Calculated properties

formula  space group  case  theory  remark  result
Fe2OF3  Amm2  -  r²SCAN+U  -  VB effective density of states at 300 K 1.4e+21 cm⁻³; energy separation to the next valence band of the same spin 2.43 eV; energy distance to the opposite-spin VBM 1.43 eV
YAlCl$_6$  C2, monoclinic  (001) biaxial strain, ε$_∥$ = +2%, ε$_⊥$ = 0  HSE06+BSE  -  lowest direct exciton binding energy 1.443 eV; lowest optically allowed excitonic transition energy 4.665 eV; refractive index at λ = 589 nm from the Bethe–Salpeter equation 1.872
Na$_2$Co$_3$Cl$_8$  R$\bar{3}$m, rhombohedral  -  r²SCAN+U  -  electron DOS mass m$_{de}$ 26 m₀; effective density of states in the conduction band at 300 K 3.4e+21 cm⁻³; E(next same-spin CB) − E(lowest CB) 0.00 eV; m$_h$ 3.2 m₀; hole density-of-states effective mass 3.9 m₀; VB effective density of states at 300 K 1.9e+20 cm⁻³
BaSn2  P-3m1  (10-11) surface, ending in Sn over Ba  r2SCAN  -  outward relaxation of surface Sn atoms relative to the slab center -0.13 Å
alpha-tin monoxide  P4/nmm, tetragonal  V$_\text{Sn}$-K$_\text{Sn}$ complex  HSE06  the host may rearrange around K_Sn–v_Sn(-1); at or just beyond a band edge in HSE06  transition level (-1/-3) above E$_v$ -0.05 eV; transition level (-1/-3) below E$_c$ 0.66 eV
Ta$_3$V$_2$Mo  Cmmm, orthorhombic  -  r2SCAN  -  computed band gap 0.00 eV
LiPtIO$_6$  P$\bar{3}$1c, trigonal  -  r2SCAN  -  computed SOC-corrected minimum direct gap 2.48 eV
Mn$_2$Si  I4/mmm, tetragonal  -  r2SCAN  -  worst-axis ρ$_{0λ}$ 69.6 ×10⁻¹⁶ Ω m²